When GaAlNP [P3m1] is calculated with PBE, the cell volume is 62.12 Å³, the number of formula units Z is 1 and the volume per atom is 15.53 Å³.

We ran r2SCAN on orthorhombic TiBaO₃ and found that its cell volume (Z = 2) is 131.4 Å³ and its volume per atom is 13.14 Å³.

We ran PET-OMat-S (machine-learned potential) on Co₆Ti₄MgLu [I4/mmm, tetragonal] and found that its cell volume (Z = 2) is 335.8 Å³.

We ran PBEsol on CuO [R3m, rhombohedral] and found that its cell volume (hexagonal axes) is 198.8 Å³, its number of formula units Z is 9 and its volume per atom is 11.05 Å³.

We ran r2SCAN on FrLiMgI4 [I222] and found that its cell volume (14 atoms) is 660.2 Å³.

We ran MS2 on HfN [P6₃mc, hexagonal] and found that its cell volume (4 atoms) is 57.75 Å³.

We ran SOGGA on CdS [R3m] and found that its cell volume (hexagonal axes) is 441.9 Å³, its number of formula units Z is 9 and its volume per atom is 24.55 Å³.

When SnSO4 [P-1] is calculated with r²SCAN+rVV10, the cell volume is 168.2 Å³ and the number of atoms in the cell is 12.

We ran vdW-DF3-opt2 on AlGaCu [F4̄3m, cubic] and found that its cell volume (Z = 4) is 188.6 Å³ and its volume per atom is 15.72 Å³.

We ran PBE on ZrTi2N3 [P-3m1] and found that its cell volume is 62.56 Å³, its number of formula units Z is 1 and its volume per atom is 10.43 Å³.

We ran SevenNet-l3i5 (machine-learned potential) on BiCuCa [P4/nmm, tetragonal] and found that its cell volume is 152.4 Å³, its number of atoms in the cell is 6 and its volume per atom is 25.40 Å³.

When GdKTe₂ [R3̄m, rhombohedral] is calculated with PBEsol, the cell volume (hexagonal axes, 12 atoms) is 418.4 Å³.

We ran PET-MAD-S 1.6 (machine-learned potential) on Y2NF2Br [P-6m2] and found that its cell volume (12 atoms) is 213.1 Å³.

We ran Vashishta (force field) on SiO₂ [Ama2, orthorhombic] and found that its cell volume (24 atoms) is 350.0 Å³ and its volume per atom is 14.58 Å³.

We ran r2SCAN on cubic Na₃Sb and found that its cell volume (Z = 4) is 413.1 Å³.

When Ti₄C₃As [C2/m, monoclinic] is calculated with GFN1-xTB (tight binding), the cell volume (16 atoms) is 172.8 Å³ and the volume per atom is 10.80 Å³.